First-principles data

## Dy₂B₄C in Immm
r2SCAN with spin–orbit coupling results
remark: The undoped crystal's own electrons and holes change the coefficient by 10 μV/K or more up to 10²¹ per cm³ at 300 K, up to 10²¹ at 600 K and up to 10²¹ at 900 K, and the second set's often at heavier doping and lower temperature too. Those values, of which some even have their sign reversed, hang on the overlap, and on giving electrons and holes the same relaxation time. r2SCAN can close a real gap
S_undoped(300 K): -4 μV/K
S_undoped(600 K): -7 μV/K
S_undoped(900 K): -9 μV/K

## Y₆PN₂S₃ in C2/m
r²SCAN results
average Bader volume per Y atom: 14.6 Å3
average Bader volume per P atom: 27.4 Å3
average Bader volume per N atom: 18.1 Å3
average Bader volume per S atom: 26.5 Å3